DFT results

Compound & Space group & Method & Result \\
\hline
YPdAl & #11 & r²SCAN & Y 4d projected DOS at the Fermi level (states/eV per Y atom) 0.73; Pd 4d projected DOS at the Fermi level (states/eV per Pd atom) 0.14; Al 3p projected DOS at the Fermi level (states/eV per Al atom) 0.43 \\
SrMg10Zn2 & #69 & r²SCAN & Sr 4d projected DOS at the Fermi level (states/eV per Sr atom) 1.04; Zn 3d projected DOS at the Fermi level (states/eV per Zn atom) 0.004 \\
Y5Si2Se2 & #64 & r²SCAN & Y 4d projected DOS at the Fermi level (states/eV per Y atom) 0.96; Si 3p projected DOS at the Fermi level (states/eV per Si atom) 0.12; Se 4p projected DOS at the Fermi level (states/eV per Se atom) 0.053 \\
Ba7Au2In2 & #65 & r²SCAN & Ba 5d projected DOS at the Fermi level (states/eV per Ba atom) 1.07; Au 5d projected DOS at the Fermi level (states/eV per Au atom) 0.029; In 5s projected DOS at the Fermi level (states/eV per In atom) 0.030; In 5p projected DOS at the Fermi level (states/eV per In atom) 0.87 \\
Y2Rh5As2 & P4/mmm & r²SCAN & Y 4d projected DOS at the Fermi level (states/eV per Y atom) 0.21; Rh 4d projected DOS at the Fermi level (states/eV per Rh atom) 0.56; As 4s projected DOS at the Fermi level (states/eV per As atom) 0.019; As 4p projected DOS at the Fermi level (states/eV per As atom) 0.14 \\
BaRhZnGa & #160 & r²SCAN & Ba 5d projected DOS at the Fermi level (states/eV per Ba atom) 0.70; Rh 4d projected DOS at the Fermi level (states/eV per Rh atom) 0.50; Zn 3d projected DOS at the Fermi level (states/eV per Zn atom) 0.012; Ga 4s projected DOS at the Fermi level (states/eV per Ga atom) 0.036; Ga 4p projected DOS at the Fermi level (states/eV per Ga atom) 0.59 \\
Mn5As4 & #36 & r²SCAN & Mn 3d projected DOS at the Fermi level (states/eV per Mn atom) 0.31; As 4s projected DOS at the Fermi level (states/eV per As atom) 0.017; As 4p projected DOS at the Fermi level (states/eV per As atom) 0.31 \\
Hf3Ti2Cu3 & #71 & r²SCAN & Hf 5d projected DOS at the Fermi level (states/eV per Hf atom) 1.30; Ti 3d projected DOS at the Fermi level (states/eV per Ti atom) 0.96; Cu 3d projected DOS at the Fermi level (states/eV per Cu atom) 0.21 \\
MgPtO2 & #65 & r²SCAN & Pt 5d projected DOS at the Fermi level (states/eV per Pt atom) 0.93; O 2p projected DOS at the Fermi level (states/eV per O atom) 0.25 \\
Ba2AuSnSe5 & Cmc21 & r2SCAN+rVV10 & Ba 5d projected DOS at the Fermi level (states/eV per Ba atom) 0.040; Au 5d projected DOS at the Fermi level (states/eV per Au atom) 0.30; Sn 5s projected DOS at the Fermi level (states/eV per Sn atom) 0.013; Sn 5p projected DOS at the Fermi level (states/eV per Sn atom) 0.007; Se 4p projected DOS at the Fermi level (states/eV per Se atom) 0.29 \\
La4In5 & #193 & r²SCAN & La 5d projected DOS at the Fermi level (states/eV per La atom) 0.97; La 4f projected DOS at the Fermi level (states/eV per La atom) 0.11; In 5s projected DOS at the Fermi level (states/eV per In atom) 0.054; In 5p projected DOS at the Fermi level (states/eV per In atom) 0.44 \\
CaGdPt2 & #123 & r²SCAN & Ca 3d projected DOS at the Fermi level (states/eV per Ca atom) 0.26; Gd 5d projected DOS at the Fermi level (states/eV per Gd atom) 0.47; Gd 4f projected DOS at the Fermi level (states/eV per Gd atom) 0.022; Pt 5d projected DOS at the Fermi level (states/eV per Pt atom) 0.14 \\
La2IrAl8 & P4/mmm & r²SCAN & La 5d projected DOS at the Fermi level (states/eV per La atom) 0.42; La 4f projected DOS at the Fermi level (states/eV per La atom) 0.091; Ir 5d projected DOS at the Fermi level (states/eV per Ir atom) 0.22; Al 3p projected DOS at the Fermi level (states/eV per Al atom) 0.20 \\
RuIr6Zn & #123 & r²SCAN & Ru 4d projected DOS at the Fermi level (states/eV per Ru atom) 0.79; Ir 5d projected DOS at the Fermi level (states/eV per Ir atom) 0.74; Zn 3d projected DOS at the Fermi level (states/eV per Zn atom) 0.029 \\
Ca2W2N5 & #12 & r²SCAN & Ca 3d projected DOS at the Fermi level (states/eV per Ca atom) 0.049; W 5d projected DOS at the Fermi level (states/eV per W atom) 0.47; N 2p projected DOS at the Fermi level (states/eV per N atom) 0.053 \\
Zr2AlSn3 & #38 & r²SCAN & Zr 4d projected DOS at the Fermi level (states/eV per Zr atom) 0.59; Al 3p projected DOS at the Fermi level (states/eV per Al atom) 0.15; Sn 5s projected DOS at the Fermi level (states/eV per Sn atom) 0.013; Sn 5p projected DOS at the Fermi level (states/eV per Sn atom) 0.10 \\
SrMgZn11 & #12 & r²SCAN & Sr 4d projected DOS at the Fermi level (states/eV per Sr atom) 0.71; Zn 3d projected DOS at the Fermi level (states/eV per Zn atom) 0.006 \\
Y3IrPdAgIn3 & #174 & r²SCAN & Y 4d projected DOS at the Fermi level (states/eV per Y atom) 0.69; Ir 5d projected DOS at the Fermi level (states/eV per Ir atom) 0.35; Pd 4d projected DOS at the Fermi level (states/eV per Pd atom) 0.13; Ag 4d projected DOS at the Fermi level (states/eV per Ag atom) 0.047; In 5s projected DOS at the Fermi level (states/eV per In atom) 0.030; In 5p projected DOS at the Fermi level (states/eV per In atom) 0.58 \\
Y3Mg3Co & #227 & r²SCAN & Y 4d projected DOS at the Fermi level (states/eV per Y atom) 1.09; Co 3d projected DOS at the Fermi level (states/eV per Co atom) 0.48 \\
CoNb3Te8 & #187 & r2SCAN+rVV10 & Co 3d projected DOS at the Fermi level (states/eV per Co atom) 1.12; Nb 4d projected DOS at the Fermi level (states/eV per Nb atom) 0.93; Te 5s projected DOS at the Fermi level (states/eV per Te atom) 0.010; Te 5p projected DOS at the Fermi level (states/eV per Te atom) 0.20 \\
Nb2Ni2Al & #65 & r²SCAN & Nb 4d projected DOS at the Fermi level (states/eV per Nb atom) 0.81; Ni 3d projected DOS at the Fermi level (states/eV per Ni atom) 0.46; Al 3p projected DOS at the Fermi level (states/eV per Al atom) 0.20 \\
Ti3Rh2Au3 & #189 & r²SCAN & Ti 3d projected DOS at the Fermi level (states/eV per Ti atom) 1.33; Rh 4d projected DOS at the Fermi level (states/eV per Rh atom) 0.17; Au 5d projected DOS at the Fermi level (states/eV per Au atom) 0.17 \\
ScAmSe3 & #63 & r²SCAN & Sc 3d projected DOS at the Fermi level (states/eV per Sc atom) 0.078; Am 6d projected DOS at the Fermi level (states/eV per Am atom) 0.10; Am 5f projected DOS at the Fermi level (states/eV per Am atom) 1.81; Se 4p projected DOS at the Fermi level (states/eV per Se atom) 0.26 \\
NbV3Ru6 & #11 & r²SCAN & Nb 4d projected DOS at the Fermi level (states/eV per Nb atom) 0.29; V 3d projected DOS at the Fermi level (states/eV per V atom) 0.68; Ru 4d projected DOS at the Fermi level (states/eV per Ru atom) 0.45 \\